HSE06 run on C₁₀H₈Dy₂N₄O₁₄S [C2/c, monoclinic] (remark: 4f levels left out) finished: calculated monolayer band gap = 4.74 eV